crystal  symmetry  system  functional  remark  result
Cl2O2W  Pmc21  Cl_i, atomic chemical potentials pinned by the products of host decomposition  r²SCAN+rVV10 with HSE06 band edges  further charges may be stable  charge-state +1 formation energy (EF at the VB maximum) 0.02 eV; charge-state 0 formation energy (EF at the VB maximum) 2.07 eV; charge-state -1 formation energy (EF at the VB maximum) 4.96 eV
Ac2BiRb3S6  C2/m  V_S, Wyckoff site 8j, x = 0.23, y = 0.34, z = 0.71, optimal growth conditions for forming the defect  r²SCAN+rVV10 with HSE06 band edges  -  charge-state +2 formation energy (EF at the VB maximum) -1.10 eV; charge-state +1 formation energy (EF at the VB maximum) 0.73 eV; charge-state 0 formation energy (EF at the VB maximum) 2.69 eV; charge-state -1 formation energy (EF at the VB maximum) 5.80 eV
SrMg2As2  P-3m1  Mg on Sr's site, in the growth that favours it most  r²SCAN+rVV10 with HSE06 band edges  -  charge-state 0 formation energy (EF at the VB maximum) 0.58 eV
Ba2Ti4O9F2  C2/m  Al on Ti's site, site 4i at 0.17 0 0.23, in the growth that favours it most  r²SCAN with HSE06 band edges  further charges may be stable  charge-state -1 formation energy (EF at the VB maximum) 2.85 eV
α-AlLi5O4  -  Li_i, Δμ at the growth limit of lowest defect ΔHf  r²SCAN with HSE06 band edges  further charges may be stable  charge-state +1 formation energy (EF at the VB maximum) -3.93 eV
SnGeO4  Cmmm  Ge on Sn's site, in the growth that favours it most  r²SCAN with HSE06 band edges  -  charge-state +1 formation energy (EF at the VB maximum) -0.68 eV; charge-state 0 formation energy (EF at the VB maximum) -0.10 eV
galena (PbS)  Fm-3m  Li on Pb's site, in the growth that favours it most  r²SCAN+rVV10 with HSE06 band edges  -  charge-state 0 formation energy (EF at the VB maximum) 0.33 eV; charge-state -1 formation energy (EF at the VB maximum) 0.34 eV
orthorhombic AgInS2  -  V_Ag, Δμ at the growth limit of lowest defect ΔHf  r²SCAN with HSE06 band edges  -  charge-state +1 formation energy (EF at the VB maximum) 1.60 eV; charge-state 0 formation energy (EF at the VB maximum) 1.34 eV; charge-state -1 formation energy (EF at the VB maximum) 1.43 eV